DFT results

* NiAlW2O8 (P1): r2SCAN+U elastic stiffness C11 355 GPa, elastic stiffness C12 143 GPa, elastic stiffness C13 146 GPa, elastic stiffness C22 333 GPa, elastic stiffness C23 156 GPa, elastic stiffness C33 290 GPa
* cubic W (Pm-3n, No. 223), Al_W (12-fold site), 1-in-32 replacement: DFT-LDA DOS near EF (about ±0.4 eV) 0.481 states/eV per atom
* MgSe0.8125Te0.1875/MgS0.8125Te0.1875 on InP(001): HSE06+SOC conduction-band offset (MgS0.8125Te0.1875 minus MgSe0.8125Te0.1875) 0.131 eV, valence-band offset (MgSe0.8125Te0.1875 minus MgS0.8125Te0.1875) 0.277 eV, computed band gap Eg of MgSe0.8125Te0.1875 2.869 eV, computed band gap Eg of MgS0.8125Te0.1875 3.276 eV
* orthorhombic Sr3Ga2N4 (Pnna, No. 52), evaluated at temperature T = 600 K: r²SCAN ω at 50% κph accumulation (100 nm grains) 58 cm⁻¹, ω at 90% κph accumulation (100 nm grains) 273 cm⁻¹
* gamma′-TaCo3: r²SCAN ΔHf -0.08 eV atom⁻¹
* cubic CaPbF6 (Fm-3m, No. 225), 8 GPa: BLYP wavenumber of the lowest-lying optical phonon at the Brillouin zone centre (negative if imaginary) -105.7 cm⁻¹, average ε∞ 2.111, long-wavelength index of refraction (isotropic average) 1.453, double refraction (ne − no) 0.000
* triclinic V4O7F5 (P1, No. 1): r2SCAN+U bulk modulus B0 35 GPa
* monoclinic AuCrO4 (P21/m, No. 11): r2SCAN+U EFG Vzz (Cr) 2.34 ×10²¹ V/m², EFG asymmetry parameter η at the Cr site 0.87, magnitude of CQ(Cr) 8.50 MHz, frequency of the uppermost Cr NQR line 4.76 MHz
* tetragonal NdRuSi3 (I4mm, No. 107): GGA-PBEsol wavenumber of the lowest-lying optical phonon at the Brillouin zone centre (negative if imaginary) 128.7 cm⁻¹
* monoclinic BaAu2As2 (P21/m, No. 11): HSE computed band gap Eg 0.00 eV
* tetragonal Sc2Ga8Al (P4/mmm, No. 123): r²SCAN EFG Vzz (Sc) 0.79 ×10²¹ V/m², EFG asymmetry parameter η at the Sc site 0.00, magnitude of CQ(Sc) 4.22 MHz, frequency of the uppermost Sc NQR line 0.904 MHz, EFG Vzz (Al) 0.68 ×10²¹ V/m², EFG asymmetry parameter η at the Al site 0.00
* rhombohedral Mg2FeTaO6 (R3, No. 146): r2SCAN+U Mg RMS displacement per axis at 298 K 0.072 Å, Fe RMS displacement per axis at 298 K 0.063 Å, Ta RMS displacement per axis at 298 K 0.054 Å, O RMS displacement per axis at 298 K 0.071 Å
* MgCd3S4 (P-43m): r2SCAN+rVV10 and r2SCAN Froehlich coupling parameter of the electron polaron 0.664, electron polaron binding energy Ep 26 meV, electron polaron mass 0.22 m₀, valence-band Fröhlich constant 1.52, binding energy E_pol of a hole polaron 60 meV, polaron-renormalised hole mass 1.5 m₀
* 1L HfSe2/MoSi2 (110) interface: r2SCAN+rVV10 unrelaxed work of adhesion 0.722 J/m², interlayer distance 2.86 Å, WF of the contact 4.14 eV, vacuum level (VL) shift due to the added sheet 0.706 eV
* trigonal BaCa2As2 (P-3m1, No. 164): r2SCAN+rVV10 Ba RMS displacement per axis at 298 K 0.109 Å, Ca RMS displacement per axis at 298 K 0.107 Å, As RMS displacement per axis at 298 K 0.103 Å
* YScCO (P63mc): AM05 computed Eg^dir 1.241 eV
* Ti3ReCo2 (P4/mmm): r²SCAN wavenumber of the lowest-lying optical phonon at the Brillouin zone centre (negative if imaginary) 100.5 cm⁻¹
* rhombohedral Ni4Ga3Ge4 (R3m, No. 160): r²SCAN average volume per atom 14.4 Å3/atom
* cubic YPt3 (100) deposited on orthorhombic SrZrO3 (010): r2SCAN+rVV10 (remark: this method failed a lab check: work of separation) W_sep 2.57 J/m²
* monoclinic CuSn(PO4)2 (P21/m, No. 11): r²SCAN effective electron mass in the b direction 33 m₀
* triclinic C12H16Cl2N4O5 (P-1, No. 2): r2SCAN+rVV10 m*_DOS (electrons) 6.8 m₀, Nc at 300 K 4.4e+20 per cm³, ΔE to next CB 0.03 eV, effective hole mass 5.4 m₀, hole DOS mass mdh 5.7 m₀, Nv at 300 K 3.4e+20 per cm³
* cubic Ba2AlRuO6 (Fm-3m, No. 225), evaluated at temperature T = 300 K: r²SCAN lattice component of thermal conductivity (κl) 8.5 W/m·K, isotope-pure lattice thermal conductivity (LTC) 8.6 W/m·K, phonon thermal conductivity for a grain size of 100 nm 5.2 W/m·K, thermal diffusivity of the lattice 3.1 mm²/s, isochoric volumetric heat capacity 2.70 MJ/(m³ K), heat-capacity-weighted anharmonic linewidth-to-frequency ratio in percent 2.2
* monoclinic BiInS2 (C2/c, No. 15), holes: r2SCAN+SOC (remark: The undoped crystal's own electrons and holes change the coefficient by 10 μV/K or more up to 10²¹ per cm³ at 300 K, up to 10²¹ at 600 K and up to 10²¹ at 900 K, and the second set's often at heavier doping and lower temperature too. Those values, of which some even have their sign reversed, hang on the overlap, and on giving electrons and holes the same relaxation time. r2SCAN can close a real gap. HSE06 gives these bands no gap) 600 K Seebeck coefficient when doped to 1e+18 carriers per cubic centimeter -3 μV/K, 600 K Seebeck coefficient when doped to 1e+19 carriers per cubic centimeter -3 μV/K, 600 K Seebeck coefficient when doped to 1e+20 carriers per cubic centimeter -3 μV/K
* monoclinic SrLa4Cr5O15 (C2/m, No. 12): r2SCAN+U N(EF) 0.50 per eV per atom
* monoclinic Nb2WMo8 (C2/m, No. 12): r²SCAN average volume per atom 16.0 Å3/atom
* monoclinic ScTi2InC (P2/m, No. 10): r2SCAN+SOC DOS near EF (about ±0.4 eV) 0.651 states/eV per atom
* monoclinic Ba3Ag4Sn2 (C2/m, No. 12): r²SCAN R(450 nm) 31 %, R(550 nm) 55 %, R(633 nm) 62 %, R(650 nm) 62 %
* orthorhombic Rb2AgNbS4 (Fddd, No. 70), Ag_Nb, at the chemical potential limit most favorable to the defect: r2SCAN+rVV10 with HSE06 band edges ΔEf(q = 0) with the Fermi energy at the VBM 2.39 eV, ΔEf(q = -1) with the Fermi energy at the VBM 3.64 eV, ΔEf(q = -2) with the Fermi energy at the VBM 6.30 eV, ΔEf(q = -3) with the Fermi energy at the VBM 9.57 eV, ΔEf(q = -4) with the Fermi energy at the VBM 13.35 eV
* orthorhombic NiPd2Te2 (Ibam, No. 72): r²SCAN Ni-projected ⟨ωph⟩ 174 cm⁻¹, Pd-projected ⟨ωph⟩ 98 cm⁻¹, Te-projected ⟨ωph⟩ 122 cm⁻¹
* tetragonal Ca2Ag4ZnAl3 (P-4m2, No. 115), Pb_Ag (site 3 of 3), 1-in-16 replacement: r²SCAN substitutional energy -0.13 eV
* Cs2LaCeS4 (P2/m): r2SCAN+rVV10 magnetic moment per atom 0.12 Bohr magnetons per atom
* orthorhombic MnRuAs (Pnma, No. 62): r²SCAN closest Ru–As contact distance 2.39 Å, closest Mn–As contact distance 2.72 Å